{"compound": "Cd7S4Se3", "space_group": "Imm2", "method": "r2SCAN", "harmonic average of the effective mass of holes over crystal directions [m_e]": 0.319}
{"compound": "SrMgSn2O6", "space_group": "R3", "system": "in the MgCdSn2O6 lattice", "method": "PBEsol", "remark": "doubtful", "harmonic average of the effective mass of holes over crystal directions [m_e]": 2.797}
{"compound": "Cd4MgTe5", "space_group": "R3m", "method": "PBEsol", "harmonic average of the effective mass of holes over crystal directions [m_e]": 0.194, "G_VRH [GPa]": 13.58, "Young's modulus (Voigt–Reuss–Hill average) [GPa]": 36.62, "C11 [GPa]": 62.41, "C12 [GPa]": 31.34}
{"compound": "Rb2SeCl4IBr", "space_group": "I4mm", "method": "r2SCAN", "harmonic average of the effective mass of holes over crystal directions [m_e]": 1.437, "maximum phonon frequency at Γ (simulation cell) [cm-1]": 264.2}
{"compound": "Cs2Li3At5", "space_group": "C2/m", "method": "r2SCAN", "harmonic average of the effective mass of holes over crystal directions [m_e]": 0.812}
{"compound": "K2CaSnGeS4", "space_group": "Cm", "method": "AM05", "remark": "doubtful", "harmonic average of the effective mass of holes over crystal directions [m_e]": 0.495}
{"compound": "Sc6YGaO12", "space_group": "R-3", "method": "r2SCAN", "harmonic average of the effective mass of holes over crystal directions [m_e]": 3.004, "maximum phonon frequency at Γ (simulation cell) [cm-1]": 652.1, "energy relative to the composition-weighted average of Sc3YO6 and Sc3GaO6 in their R-3 forms [meV atom⁻¹]": -19.87}
{"compound": "La4SnPbO10", "space_group": "P2/m", "system": "uniaxially strained by +1.5% along [010]", "method": "r²SCAN+rVV10", "harmonic average of the effective mass of holes over crystal directions [m_e]": 1.852, "energy relative to the unstrained structure [meV atom⁻¹]": 2.190, "σ (uniaxial, tension positive) [GPa]": 3.400}
{"compound": "YScTa2Ir4Sb4", "space_group": "P21", "system": "2/2 SL", "method": "HLE17", "remark": "doubtful: the result may have an error that comes from the set-up or the analysis", "harmonic average of the effective mass of holes over crystal directions [m_e]": 0.491}
{"compound": "SnGe4Se3Te2", "space_group": "I4mm", "system": "under biaxial strain of +2% in the (110) plane", "method": "PBEsol", "remark": "doubtful: the gap is so narrow that the bands may be inverted", "harmonic average of the effective mass of holes over crystal directions [m_e]": 0.159}
{"compound": "double perovskite Cs2NaYbCl6", "system": "under biaxial strain of -2.4% in the (001) plane", "method": "TASK", "remark": "doubtful", "harmonic average of the effective mass of holes over crystal directions [m_e]": 1.868}
{"compound": "half-Heusler TaPtGa", "method": "PBEsol", "remark": "doubtful", "harmonic average of the effective mass of holes over crystal directions [m_e]": 0.252}
{"compound": "CdZn3TeS3", "space_group": "Amm2", "method": "r2SCAN", "harmonic average of the effective mass of holes over crystal directions [m_e]": 0.322, "energy relative to the composition-weighted average of CdZn3S4 and CdZn3Te4 in their Amm2 forms [meV atom⁻¹]": 89.99}
{"compound": "HfSi2C3", "space_group": "Imm2", "method": "LDA", "harmonic average of the effective mass of holes over crystal directions [m_e]": 0.908}
{"compound": "InGa7Se7S", "space_group": "P3m1", "system": "at 1.5 GPa", "method": "LDA", "harmonic average of the effective mass of holes over crystal directions [m_e]": 0.191}
{"compound": "Mg5HgS4Se2", "space_group": "P3m1", "system": "under biaxial strain of -3% in the (11-20) plane", "method": "MGGAC", "harmonic average of the effective mass of holes over crystal directions [m_e]": 0.636, "median optical excitation energy [eV]": 7.667}
{"compound": "Ba2ScBiO6", "space_group": "R-3", "method": "TPSS", "remark": "doubtful", "harmonic average of the effective mass of holes over crystal directions [m_e]": 1.360}
{"compound": "KAgTe", "space_group": "P63/mmc", "method": "WC", "harmonic average of the effective mass of holes over crystal directions [m_e]": 0.112}
{"compound": "YAlO3", "space_group": "R32", "method": "MS1", "remark": "doubtful", "harmonic average of the effective mass of holes over crystal directions [m_e]": 1.729}
{"compound": "Mg4Pb2Se5S", "space_group": "C2/m", "method": "r2SCAN", "harmonic average of the effective mass of holes over crystal directions [m_e]": 0.367, "maximum phonon frequency at Γ (simulation cell) [cm-1]": 307.6, "energy relative to the composition-weighted average of Mg2PbS3 and Mg2PbSe3 in their P-3m1 forms [meV atom⁻¹]": 3.196}
{"compound": "zincblende CdSe", "system": "+2.4% biaxial strain in (110), no Poisson relaxation", "method": "r2SCAN", "harmonic average of the effective mass of holes over crystal directions [m_e]": 0.228, "energy relative to the unstrained structure [meV atom⁻¹]": 10.46, "avg. in-plane stress (+ = tension) [GPa]": 2.541, "expt.": "unstrained CdSe (P63mc): hole mass 0.6 m_e (density-of-states)"}
{"compound": "LuScTa2O8", "space_group": "P2", "method": "PBEsol", "remark": "doubtful", "harmonic average of the effective mass of holes over crystal directions [m_e]": 2.065}
{"compound": "Mg3Hg5S8", "space_group": "R3m", "method": "PBEsol", "remark": "doubtful: the gap is so narrow that the bands may be inverted", "harmonic average of the effective mass of holes over crystal directions [m_e]": 0.234}
{"compound": "anticotunnite Li2O", "system": "external pressure of 12 GPa", "method": "PBEsol", "harmonic average of the effective mass of holes over crystal directions [m_e]": 1.466}
{"compound": "InAlSe3", "space_group": "R3m", "system": "2D sheet, number of layers: 1", "method": "LDA", "harmonic average of the effective mass of holes over crystal directions [m_e]": 0.477}
{"compound": "CuMgP2O7", "space_group": "C2/c", "method": "BEEF-vdW", "remark": "doubtful: the gap is so narrow that the bands may be inverted", "harmonic average of the effective mass of holes over crystal directions [m_e]": 1.920}
{"compound": "Sc2CF2", "space_group": "R-3m", "system": "+1.5% [11-20]/[0001] shear strain", "method": "r²SCAN+D3(BJ)", "remark": "doubtful", "harmonic average of the effective mass of holes over crystal directions [m_e]": 1.071}
{"compound": "LiLa2O3H", "space_group": "Immm", "method": "PBEsol", "harmonic average of the effective mass of holes over crystal directions [m_e]": 0.905}
{"compound": "Ag4Cd2SiGeS8", "space_group": "Pm", "method": "LDA", "harmonic average of the effective mass of holes over crystal directions [m_e]": 0.462, "energy relative to the composition-weighted average of Ag2CdSiS4 and Ag2CdGeS4 in their Pmn21 forms [meV atom⁻¹]": 0.588}
{"compound": "ZnPb3O4", "space_group": "Pmm2", "method": "r2SCAN", "remark": "doubtful", "harmonic average of the effective mass of holes over crystal directions [m_e]": 1.433}
{"compound": "CuAgCdSiSe2Te2", "space_group": "C2", "system": "in the CuAgZnSiSe2Te2 lattice", "method": "PBEsol", "remark": "doubtful: the gap is so narrow that the bands may be inverted", "harmonic average of the effective mass of holes over crystal directions [m_e]": 0.140}
{"compound": "ZrSnSe2S2", "space_group": "C2", "system": "1/1 SL", "method": "PBEsol", "harmonic average of the effective mass of holes over crystal directions [m_e]": 0.822, "G_VRH [GPa]": 5.88, "Young's modulus (Voigt–Reuss–Hill average) [GPa]": 15.12, "maximum phonon frequency at Γ (simulation cell) [cm-1]": 356.5, "Hill-averaged Poisson ratio": 0.285, "longitudinal sound velocity vl (polycrystalline) [km s⁻¹]": 2.189}